DFT results

orthorhombic BeMgLaH$_7$ in P2$_1$2$_1$2$_1$ was studied in DFT (r2SCAN), where its net moment per formula unit equals 0.00 μB.
triclinic SBr$_4$Cl$_2$ in P1 was studied in r2SCAN+rVV10, where its total spin moment equals 0.00 μB per formula unit.
Within r2SCAN+rVV10, rhombohedral InZn$_2$S$_4$ in R-3m is found to have a net magnetic moment per formula unit of 0.00 μB.
triclinic LiCrB$_2$O$_6$H in P-1 was studied in r2SCAN+U (remark: the magnetic order is undecided), where its net moment equals 2.00 μB per formula unit.
Within DFT (r2SCAN), orthorhombic Ni$_2$Co$_2$GdB$_4$ in Pmmn is found to have a magnetic moment per formula unit of 0.00 μB.
Within r2SCAN+U+rVV10, trigonal MnKCs$_2$I$_6$ in P-3m1 is found to have a total spin moment of 4.0 μB/formula unit.
Within optB88-vdW, hexagonal FeTiSb in P6$_3$mc (remark: other calculations of this phase find no net moment) is found to have a net moment per formula unit of 0.91 μB.
tetragonal AgTbTe$_2$ in P-42$_1$m was studied in HSEsol, where its net moment equals 0.00 μB/formula unit.
Within DFT (r2SCAN), BaCuAl4Si2 in R-3m is found to have a net magnetic moment of 0.00 μB per formula unit.
MnFeAs in P-62m was studied in AM05 (remark: other calculations of this phase find no net moment), where its magnetic moment equals 4.42 μB per formula unit.
orthorhombic AlGa$_2$Ir$_2$CoZr$_3$ in Amm2 was studied in DFT (r2SCAN), where its net moment equals 0.75 μB/formula unit.
V5Ni4Si4 in I4/m was studied in DFT (PBE), where its total magnetic moment equals 0.00 μB per formula unit.
cubic La$_2$O$_3$ in Ia-3 was studied in hybrid DFT (HSE06), where its net moment equals 0.00 μB per formula unit.
Within r2SCAN+rVV10, orthorhombic AlRbCl$_4$ in Pnma is found to have a magnetic moment per formula unit of 0.00 μB.
Within r2SCAN+rVV10, orthorhombic Ta$_2$MnSe$_5$ in Cmcm is found to have a magnetic moment of 3.15 μB/formula unit.
hexagonal Al$_3$BC in P6$_3$cm was studied in DFT (r2SCAN), where its magnetic moment equals 0.00 μB per formula unit.
Within DFT (r2SCAN), orthorhombic C$_4$N$_6$ in Cmce is found to have a magnetic moment per formula unit of 0.00 μB.
Within DFT (PBE), hexagonal NbGd$_2$B$_6$ in P6/mmm is found to have a net moment of 0.00 μB/formula unit.
trigonal AlGaCu$_2$O$_4$ in P-3m1 was studied in DFT (r2SCAN), where its magnetic moment equals 0.00 μB per formula unit.
Within DFT (r2SCAN), YbB2C2 in P4/mbm is found to have a net magnetic moment per formula unit of 0.33 μB.
Within r2SCAN+U, rhombohedral MgCaO$_2$ in R-3m is found to have a total spin moment per formula unit of 0.00 μB.
MnNb2O6 in Pbcn was studied in PBE+U (remark: in its own antiferromagnetic order), where its total magnetic moment equals 0.00 μB/formula unit.
monoclinic MnRhSe$_4$ in C2/m was studied in DFT-LDA (remark: another spin order may be lower), where its net magnetic moment equals 2.67 μB per formula unit.
orthorhombic NiMg$_5$Nd in Cmcm was studied in DFT (r2SCAN) (remark: 4f moments left out), where its magnetic moment equals 0.00 μB/formula unit.
Within r2SCAN+rVV10, monoclinic HfIn$_7$Ag$_8$Te$_8$Se$_8$ in C2 (remark: the magnetic order is undecided) is found to have a magnetic moment of 0.00 μB/formula unit.
Within DFT (r2SCAN), cubic Ni$_8$H$_7$ in Fm-3m is found to have a total spin moment per formula unit of 0.00 μB.
Within HSE06+D3, monoclinic HgHCO$_2$ in C2/m is found to have a total spin moment of 0.00 μB/formula unit.
monoclinic Co$_2$BiYSe$_5$ in Pm was studied in r2SCAN+rVV10, where its magnetic moment equals 0.00 μB/formula unit.
rhombohedral MnTi$_{15}$C$_{13}$ in R3m was studied in DFT (PBEsol), where its total spin moment per formula unit equals 0.00 μB.
Within r2SCAN+rVV10, rhombohedral K$_2$BrCl in R-3m is found to have a magnetic moment of 0.00 μB per formula unit.
Within DFT (PBEsol), MgZnFe2Pd12 in I4/mmm (remark: another spin order may be lower) is found to have a magnetic moment per formula unit of 8.16 μB.
rhombohedral Sn$_2$NaCsSb$_2$ in R3m was studied in r2SCAN+rVV10, where its magnetic moment per formula unit equals 0.00 μB.